Simulation summary

## BaCuZnAl (R3m, rhombohedral)
HSE06 results
remark: without LO-TO splitting
maximum zone-center phonon frequency (no LO-TO splitting): 290 cm⁻¹

## F-43m CdS(111)B on R3m InSe(0001), fit 2
r2SCAN+rVV10 with HSE06 band edges results
hole barrier from CdS into InSe: 0.234 eV
electron barrier from InSe into CdS: 1.22 eV